At the rVV10 level, Ti2ZrSe2Te4 (space group P3m1) shows a mean atomic volume of 28.1 Å^3/atom. At the HSE06 hybrid DFT level, the (010) surface of Pb3SSe2 (space group C2/c) (12.8 Å film) (remark: doubtful: it includes the strain energy of another functional's geometry) shows a γ_surf of 0.28 J/m2. According to r2SCAN meta-GGA, TaRh2Zn (space group I4/mmm) has a Rh–Zn nearest-neighbor distance of 2.67 Å and a Ta–Rh nearest-neighbor distance of 2.67 Å. At the r2SCAN meta-GGA level, Sc3RuGa3Ge2 (space group P-62m) shows a heat of formation of -0.78 eV atom⁻¹. According to r2SCAN meta-GGA, Ti3Pt/ZnTe(001) has an interfacial energy of 0.45 J/m2. According to r²SCAN with HSE06 band edges, a C atom occupying an O lattice site in laurionite-type Pb(OH)I (μ_i fixed by the host's decomposition phases) has a defect formation energy at the valence band maximum (q = +2) of 1.87 eV, a defect formation energy at the valence band maximum (q = +1) of 3.42 eV, a defect formation energy at the valence band maximum (q = 0) of 5.24 eV and a defect formation energy at the valence band maximum (q = -1) of 7.05 eV. According to r2SCAN meta-GGA, LiRh2Al (space group Fm-3m) has an energy liberated on incorporation of N2 of 2.80 eV per molecule and a N2 uptake by weight in the first reaction step of 1.7 %. At the r²SCAN+rVV10 level, an InGaO3(11-20)/InGaAs2(100) [zincblende (110)] junction shows a separation work of 1.18 J/m2, a minimum atom–atom distance between film and substrate of 2.10 Å and an interface dipole of -0.30 eV. At the DFT-LDA level, Zn2Ga2Sn2Sb5P (space group C2) shows a calculated E_g of 0.00 eV. According to r2SCAN meta-GGA, η-Ti4Ni2O has a net magnetic moment μ of 0.43 μB/atom. According to r²SCAN+rVV10, a SrF2(110)/Mo2N(001) junction (remark: this method missed its lab check) has a bulk static ε_zz of the film material (z along the film normal) of 6.49 and a surface-normal component of the film material's bulk electronic dielectric tensor of 2.18. At the r2SCAN meta-GGA level, Ti2CoIr2AuAl2 (space group P-4m2, #115) shows a number of 3d electrons per titanium atom in filled states of 2.9, an E_F-referenced center of mass of the occupied Ti 3d partial DOS of -2.77 eV, a number of 3d electrons per cobalt atom in filled states of 7.8, an E_F-referenced center of mass of the occupied Co 3d partial DOS of -2.53 eV, a number of 5d electrons per iridium atom in filled states of 8.1 and an E_F-referenced center of mass of the occupied Ir 5d partial DOS of -3.48 eV. At the mBEEF level, Zr2Si (space group I4/mcm, #140) shows a density of states within about 0.2 eV of the Fermi energy of 0.462 states/eV per atom. According to r2SCAN meta-GGA, a dilute B atom occupying a Ge lattice site in ZrPtGe (space group Pnma, #62) has a heat of solution ΔH_sol at the solubility limit of 1.12 eV and a solute misfit volume of -8.3 Å³ per solute atom. According to r2SCAN meta-GGA, the (10-14) surface of ZrPt3Al2 (space group P63/mmc) (ending in Pt over Al and Pt) has a γ_surf of 1.86 J/m2. According to r2SCAN meta-GGA, Ca2TiSn2O8 (space group C2/m, #12) (T = 300 K) has a third-order force as a percentage of the second-order force for classical thermal displacements of 16, a 100 × τ_4ph⁻¹/τ_total⁻¹ for heat-carrying modes of 4 and a coherence contribution to lattice thermal conductivity in percent of 5. At the HSE06+D3 level, ZrCl3 (space group P6_3/mcm, #193) (remark: in its own antiferromagnetic order) shows a net magnetic moment μ of 0.00 μB/atom. At the r2SCAN meta-GGA level, Sr3Sc2Si3O12 (space group Ia-3d) shows a ΔE_hull of 4 meV atom⁻¹, a cohesive energy (E_coh) of 6.49 eV atom⁻¹ and a calculated density of 4.23 g/cm^3. At the r²SCAN+U level, LiMn3Ti2O10 (space group P1) shows a DOS effective mass m_d* of the conduction band of 13 m0, a conduction band effective density of states N_c at 300 K of 1.2e+21 per cm³, an energy difference from the first conduction band to the next with the same spin of 0.02 eV, a m_h* of 4.7 m0, a hole density-of-states effective mass of 6.9 m0 and an effective density of states in the valence band at 300 K of 4.5e+20 per cm³. According to r2SCAN meta-GGA, Ni3Au on an amorphous HfO2 substrate (remark: a learned potential made the glass) has a vacuum WF of the gate electrode with the dielectric removed of 4.57 eV and a work of separation W_sep without relaxation of 1.22 J/m2. At the r2SCAN meta-GGA level, YPt3Al9 (space group R32, #155) shows a reflectance at 450 nm of 49 %, a reflectance at 550 nm of 46 %, a reflectance at 633 nm of 49 % and a reflectance at 650 nm of 49 %. At the r²SCAN+rVV10 level, RbMg4BiSb2 (space group P4/mmm) shows a number of 4p electrons per rubidium atom in filled states of 6.0, a mean energy of the filled rubidium 4p states measured from the valence band edge of -11.66 eV, a number of 6s electrons per bismuth atom in filled states of 1.8, a mean energy of the filled bismuth 6s states measured from the valence band edge of -10.97 eV, a number of 6p electrons per bismuth atom in filled states of 5.0 and a mean energy of the filled bismuth 6p states measured from the valence band edge of -2.50 eV. At the r²SCAN+rVV10 level, PdSe2 monolayer on a TaN(100) electrode (remark: the sheet didn't stay whole) shows an interface distance d of 2.54 Å, a contact work function of 3.14 eV and a vacuum-level shift ΔE_vac upon sheet adsorption of 1.94 eV. According to r2SCAN meta-GGA, HfTi2As (space group Cmcm, #63) has a shear modulus of elasticity of 78.7 GPa, a tensile modulus of 199 GPa, a negative ratio of transverse to axial strain of 0.26, a calculated density of 8.28 g/cm^3, a bulk modulus of 139 GPa and a universal anisotropic index of 0.32.